Al$_2$RuHf (space group #216) was studied in r²SCAN (remark: doubtful: the gap is so narrow that the bands may be inverted), where its hole mass (harmonic mean over directions) equals 0.457 m_e.

AlCd$_2$AuS$_4$ (space group #121) was studied in AM05, where its hole mass (harmonic mean over directions) equals 0.490 m_e.

Within r²SCAN+SOC, SnBa$_2$S$_4$ (space group #11) is found to have a hole mass (harmonic mean over directions) of 0.655 m_e.

Zr2FePtSbAs (space group #9) was studied in r²SCAN (remark: doubtful), where its hole mass (harmonic mean over directions) equals 1.134 m_e.

Within TASK, HfYNO$_2$ (space group #24) (at a pressure of 20 GPa) is found to have a hole mass (harmonic mean over directions) of 1.011 m_e.

Zn$_3$CdO$_4$ (space group #115) was studied in BLYP, where its hole mass (harmonic mean over directions) equals 0.276 m_e, its shear modulus (Hill average) equals 29.55 GPa, its Young's modulus (Hill average) equals 81.73 GPa, its elastic constant C11 equals 186.9 GPa and its elastic constant C12 equals 64.36 GPa.

Within MVS, Sr2SnTe3 (space group P-3m1) is found to have a hole mass (harmonic mean over directions) of 0.608 m_e.

InAuBa$_2$O$_4$ (space group #123) was studied in r²SCAN (remark: doubtful), where its hole mass (harmonic mean over directions) equals 0.858 m_e.

RbNa2Cu3P2 (space group R-3m) was studied in TASK, where its hole mass (harmonic mean over directions) equals 0.352 m_e.

InSc$_5$N$_6$ (space group #123) was studied in r²SCAN, where its hole mass (harmonic mean over directions) equals 0.385 m_e.

AlCdAsTe (space group #160) was studied in mBEEF, where its hole mass (harmonic mean over directions) equals 0.240 m_e.

AlGaBP$_3$ (space group #156) was studied in MS1, where its hole mass (harmonic mean over directions) equals 0.296 m_e.

Within PBEsol+D3(BJ), Al$_4$PAs$_3$ (space group #38) is found to have a hole mass (harmonic mean over directions) of 0.255 m_e.

C$_8$H$_2$Cl$_4$O$_4$ (space group #12) (at a pressure of 3 GPa) was studied in rVV10 (remark: doubtful), where its hole mass (harmonic mean over directions) equals 3.127 m_e.

Hf$_2$ZrCaO$_7$ (space group #5) was studied in r²SCAN (remark: doubtful), where its hole mass (harmonic mean over directions) equals 2.419 m_e.

Within r²SCAN+D3(BJ), C$_3$H$_6$N$_8$O$_6$ (space group #2) (remark: doubtful) is found to have a hole mass (harmonic mean over directions) of 5.221 m_e.

Within rMGGAC, RbLaSe2 (space group R-3m) is found to have a hole mass (harmonic mean over directions) of 0.730 m_e.

Cd3MgSSe3 (space group P3m1) was studied in PBEsol, where its hole mass (harmonic mean over directions) equals 0.266 m_e, its shear modulus (Hill average) equals 15.27 GPa, its Young's modulus (Hill average) equals 41.76 GPa, its elastic constant C11 equals 74.37 GPa and its elastic constant C12 equals 44.91 GPa.

Within HSE06+D3(BJ), WMoSe2S2 (space group P1) is found to have a hole mass (harmonic mean over directions) of 0.659 m_e, a shear modulus (Hill average) of 54.06 GPa, a Young's modulus (Hill average) of 130.0 GPa, a highest zone-centre vibration of the computed cell of 457.0 cm⁻¹, an energy of mixing from WMoSe4 and WMoS4 in the Cm structure of -0.829 meV/atom and a Poisson's ratio (Hill average) of 0.202.

AlInSc$_3$N$_5$ (space group #160) (at a pressure of 6 GPa) was studied in rev-vdW-DF2, where its hole mass (harmonic mean over directions) equals 0.604 m_e.

C$_8$H$_6$I$_4$ (space group #2) (at a pressure of 1.5 GPa) was studied in TASK, where its hole mass (harmonic mean over directions) equals 0.969 m_e.

TiSHCl (space group R3m) was studied in r²SCAN+D3(BJ), where its hole mass (harmonic mean over directions) equals 1.091 m_e.

ZrSn3S5Se3 (space group R3m) was studied in mBJ, where its hole mass (harmonic mean over directions) equals 0.658 m_e.

Within LDA, Li$_2$Rb$_3$I$_5$ (space group #71) is found to have a hole mass (harmonic mean over directions) of 0.856 m_e.

MgIn2HfO6 (space group R3) was studied in AK13, where its hole mass (harmonic mean over directions) equals 2.809 m_e.

Within LDA, C$_5$H$_7$Br$_2$N$_5$ (space group #62) (using the C$_5$H$_7$Cl$_2$N$_5$ cell parameters) is found to have a hole mass (harmonic mean over directions) of 2.143 m_e.

Within PBEsol, TaNaF$_6$ (space group #132) (strained +4.5% in shear between [001] and [110]) is found to have a hole mass (harmonic mean over directions) of 4.889 m_e, an energy relative to the unstrained cell of -0.016 meV/atom and a shear stress of 0.031 GPa.

Within HSE06+D3, C$_7$H$_7$NO$_2$S$_4$ (space group #14) (at a pressure of 2 GPa) (remark: doubtful) is found to have a hole mass (harmonic mean over directions) of 4.283 m_e.

Within PBEsol, Sr3Sb2O8 (space group R-3m) (+1% biaxial strain in the (0001) plane) (remark: doubtful) is found to have a hole mass (harmonic mean over directions) of 2.906 m_e.

Within r²SCAN+SOC, PdRb$_2$F$_3$Br (space group #38) (remark: doubtful) is found to have a hole mass (harmonic mean over directions) of 2.475 m_e.

In$_2$Se$_5$S (space group #1) was studied in HSE06+D3(BJ), where its hole mass (harmonic mean over directions) equals 0.853 m_e, its shear modulus (Hill average) equals 13.08 GPa, its Young's modulus (Hill average) equals 33.33 GPa, its highest zone-centre vibration of the computed cell equals 312.7 cm⁻¹, its energy of mixing from InSe3 and InS3 in the P1 structure equals -5.890 meV/atom and its Poisson's ratio (Hill average) equals 0.274.

Within OFR2, PbSr$_4$S$_5$ (space group #87) is found to have a hole mass (harmonic mean over directions) of 0.467 m_e.